{"formula": "Ga4As3Sb", "sg": "I-42m", "xc": "GFN1-xTB (tight binding)", "conventional cell volume [Å³]": 404.2, "number of formula units Z": 2, "volume per atom [Å³]": 25.26}
{"formula": "terbium indium tin chloride TbInSnCl6", "sg": "P312", "xc": "r²SCAN+rVV10", "cell volume V (Z = 1) [Å³]": 286.0, "volume per atom [Å³]": 31.78}
{"formula": "K4Pb2S2TeSe", "sg": "Pm", "xc": "r²SCAN", "volume of the conventional unit cell [Å³]": 379.9, "number of formula units Z": 1, "volume per atom [Å³]": 37.99}
{"formula": "aurous cyanide", "sg": "P6mm", "xc": "optB88-vdW", "cell volume V [Å³]": 49.24, "number of formula units Z": 1}
{"formula": "Cu2AlBS4", "sg": "I-4", "xc": "r²SCAN+rVV10", "cell volume (Z = 2) [Å³]": 256.0}
{"formula": "Ba2HfPoO6", "sg": "R-3", "xc": "HSE06", "unit cell volume (hexagonal axes, 30 atoms) [Å³]": 470.1, "volume per atom [Å³]": 15.67}
{"formula": "AuCuSn2 intermetallic", "sg": "P-3m1", "xc": "PBEsol", "unit cell volume (Z = 1) [Å³]": 81.03, "volume per atom [Å³]": 20.26}
{"formula": "SnCd4SSe4", "sg": "R3m", "xc": "r²SCAN+rVV10", "conventional cell volume (hexagonal axes) [Å³]": 690.6, "number of formula units Z": 3, "volume per atom [Å³]": 23.02}
{"formula": "NiCu intermetallic", "sg": "P-6m2", "xc": "PW91", "unit cell volume (2 atoms) [Å³]": 22.75}
{"formula": "ZrSi3O8", "sg": "Pm", "xc": "CHGNet 0.3.0 (machine-learned potential)", "conventional cell volume [Å³]": 161.8, "number of formula units Z": 1}
{"formula": "Zn3HgS2Se2", "sg": "C2", "xc": "HSE06", "cell volume (16 atoms) [Å³]": 366.1}
{"formula": "In3NPAs", "sg": "Imm2", "xc": "PBEsol", "volume of the conventional unit cell (12 atoms) [Å³]": 269.4, "volume per atom [Å³]": 22.45}
{"formula": "rubidium niobium oxide Rb8Nb2O9", "sg": "P-1", "xc": "r²SCAN", "volume of the conventional unit cell (Z = 1) [Å³]": 433.6, "volume per atom [Å³]": 22.82}
{"formula": "gold silicide Au6Si", "sg": "R-3m", "xc": "HSE06", "cell volume V (hexagonal axes) [Å³]": 363.6, "number of atoms in the cell": 21}
{"formula": "Zr9C2N4", "sg": "P-3c1", "xc": "r²SCAN", "unit-cell volume [Å³]": 443.4, "number of formula units Z": 2}
{"formula": "CaCl2O2", "sg": "P-3m1", "xc": "r²SCAN+rVV10", "unit cell volume [Å³]": 95.05, "number of formula units Z": 1, "volume per atom [Å³]": 19.01}
{"formula": "calcium magnesium oxide Ca3MgO4", "sg": "Pmmm", "xc": "MACE-MPA-0 (machine-learned potential)", "unit cell volume [Å³]": 104.7, "number of atoms in the cell": 8, "volume per atom [Å³]": 13.09}
{"formula": "MgZrAl2", "sg": "P4/mmm", "xc": "r²SCAN", "unit cell volume (4 atoms) [Å³]": 73.20}
{"formula": "pyrite-type iridium(IV) sulfide", "xc": "PBEsol", "cell volume V (12 atoms) [Å³]": 182.5, "volume per atom [Å³]": 15.20}
{"formula": "anti-Ruddlesden–Popper Ca4Bi2O", "xc": "r²SCAN+D3(BJ)-ATM", "volume of the conventional unit cell [Å³]": 364.6, "number of formula units Z": 2}
{"formula": "MgHg7S6Se2", "sg": "P3m1", "xc": "PBEsol", "cell volume V [Å³]": 415.2, "number of formula units Z": 1}
{"formula": "VOSe", "sg": "P21/m", "xc": "r²SCAN+rVV10", "conventional cell volume [Å³]": 99.36, "number of atoms in the cell": 6}
{"formula": "lanthanum zirconium platinum germanide LaZrPt2Ge2", "sg": "P-3m1", "xc": "PBEsol", "conventional cell volume (6 atoms) [Å³]": 117.8}
{"formula": "SrAu2GeS2Se2", "sg": "C2", "xc": "PBEsol", "unit cell volume [Å³]": 398.4, "number of formula units Z": 2, "volume per atom [Å³]": 24.90}
{"formula": "Ge3Ga2Te6", "sg": "R-3m", "xc": "rev-vdW-DF2", "unit cell volume (hexagonal axes, 33 atoms) [Å³]": 887.6}
{"formula": "BaZn2GaSn", "sg": "I4mm", "xc": "r²SCAN", "cell volume V (10 atoms) [Å³]": 237.7}
{"formula": "sodium thallium copper chloride Na2TlCu2Cl6", "sg": "P-1", "xc": "r²SCAN+rVV10", "unit-cell volume [Å³]": 267.1, "number of atoms in the cell": 11}
{"formula": "CsCl-type caesium iodide", "sg": "Pm-3m", "xc": "r²SCAN", "unit-cell volume [Å³]": 98.02, "number of atoms in the cell": 2}
{"formula": "MgSnCSe", "sg": "Amm2", "xc": "r²SCAN", "volume of the unit cell [Å³]": 673.4, "number of formula units Z": 8}
{"formula": "TaSiCSn", "sg": "R3m", "xc": "TM", "volume of the unit cell (hexagonal axes, 12 atoms) [Å³]": 202.6}
{"formula": "K2Sn(NH2)6", "sg": "R-3", "xc": "r²SCAN", "volume of the unit cell (hexagonal axes) [Å³]": 691.7, "number of formula units Z": 3}
{"formula": "Ir4P3N5", "sg": "P1", "xc": "SevenNet-l3i5 (machine-learned potential)", "volume of the unit cell (Z = 1) [Å³]": 146.0, "volume per atom [Å³]": 12.17}